formula	symmetry	case	functional	result	observed
tetragonal silver nickel fluoride (AgNiF$_{3}$)	I4/mcm, tetragonal	-	r2SCAN meta-GGA	maximum magnetic moment on an individual atom 1.69 Bohr magnetons; magnetic polarization J 0.00 T; energy by which FM order is favored over the best competing order -86 meV per magnetic atom	-
alpha-quartz silicon dioxide	-	-	r2SCAN meta-GGA	ρ$_{calc}$ 2.63 g cm⁻³; energy relative to the most stable decomposition products -390 meV per atom; cohesive energy per atom 6.47 eV atom⁻¹	density 2.65 g/cm³ (α-quartz (low quartz)), cohesive energy 1859 kJ/mol, or 6.4226 eV per atom (α-quartz, 298 K, enthalpy of atomisation from thermochemical data)
cubic bismuth oxide fluoride	P2$_{1}$3, cubic	-	HSE06 hybrid DFT	calculated E$_{g}$ (direct) 4.42 eV	BiOF (matlockite (PbFCl) type, P4/nmm): band gap 3.6 eV
GeBiSbTe4	P2_1/m, monoclinic	two-dimensional crystal, 2 layers	HSE06@PBE	calculated lowest direct band-gap energy E$_{dir}$ 0.794 eV	bulk GeBiSbTe4 (trigonal, R-3m): band gap 0.2 eV
trigonal calcium bismuth bromide (CaBi$_{2}$Br$_{2}$)	P$\bar{3}$m1, trigonal	-	r2SCAN+rVV10	VB1–VB2 splitting at the VBM 0.00 eV; minimum CB to CB+1 separation ΔE$_{min}$ around the CBM 1.41 eV; minimum splitting between the top two valence bands near the VBM 0.00 eV; average effective mass of the heavier carrier 0.37 m_e	-
zinc telluride	-	+1.6% biaxial strain in the (001) plane	GW (G0W0@PBE)	calculated lowest direct band-gap energy E$_{dir}$ 2.113 eV	unstrained ZnTe (F-43m): band gap 2.26 eV (298 K)
orthorhombic Pt-Ni-Ag-Cu compound PtNiAgCu$_{5}$	Pmm2, orthorhombic	-	PW91	calculated band gap 0.00 eV	-
BaZr(PO4)2	P-3m1	-	r2SCAN meta-GGA	E$_{form}$ -3.07 eV atom⁻¹	-
YSnP2	P4/nmm	-	r2SCAN meta-GGA	ρ$_{calc}$ 4.88 g cm⁻³; cohesive energy per atom 4.39 eV atom⁻¹; electronic DOS g(E$_{F}$) 0.16 per eV per atom	-
tetragonal terbium technetium silicide (TbTc$_{2}$Si$_{2}$)	I4/mmm, tetragonal	(116) face	r2SCAN meta-GGA	WF 4.15 eV	-
BaIn2As2	R-3m	-	GGA-PBE	ρ$_{calc}$ 5.51 g cm⁻³; energy relative to the most stable decomposition products -20 meV per atom; cohesive energy per atom 3.12 eV atom⁻¹; electronic DOS g(E$_{F}$) 0.005 per eV per atom	-
orthorhombic bismuth sulfide iodide	Pmmn, orthorhombic	-	r2SCAN meta-GGA	ρ$_{calc}$ 5.39 g cm⁻³; energy relative to the most stable decomposition products 22 meV per atom; cohesive energy per atom 2.63 eV atom⁻¹	BiSI (paraelectric phase I, Pnma): density 6.6 g/cm³